Simulation summary

At the r2SCAN level, ZnBe2N2 (I-4m2) shows a unit-cell volume (20 atoms) of 183.4 Å³ and a volume per atom of 9.170 Å³.
At the AM05 level, InAl3Bi4 (Cm) shows a cell volume of 545.8 Å³, a number of formula units Z of 2 and a volume per atom of 34.11 Å³.